First-principles data

Formula  Symmetry  Method  Formation energy from the elements [eV atom⁻¹]
MgTiCu4In2  P4/mmm  r2SCAN  -0.13
TiRhAs  F-43m  PBEsol  -0.91
YTaCo  P4/nmm  r2SCAN  -0.09
VCr3Ni3  Cm  r2SCAN  -0.10